First-principles data

compound & space group & case & expt. & method & remark & refr. index & birefringence magnitude \\
\hline
layered perovskite Nb2Sr2O7 & Cmc2_1, #36 & on the r2SCAN+D4 structure & refractive index = 2.16 (at 589 nm, middle principal value) & DFT-r2SCAN & of the electrons alone, at long wavelengths & 2.09 & 0.128 \\
Li2SO4·H2O & P2_1, #4 & - & refractive index = 1.459 (monoclinic, at 589 nm, least principal value), size of the birefringence = 0.025 (single crystal, at 532 nm) & HSE06+D3 & of the electrons alone, at long wavelengths & 1.47 & 0.0325 \\
PbNiIO6 & P312 & - & - & HSE06, of the electrons alone, at long wavelengths & - & 2.190 & 0.172 \\
Ta2NiBa3O9 & P-3m1, #164 & on the r2SCAN+D3 structure & - & DFT-HSE06 & on the structure from r²SCAN+D3, of the electrons alone, at long wavelengths & 2.09 & 0.0140 \\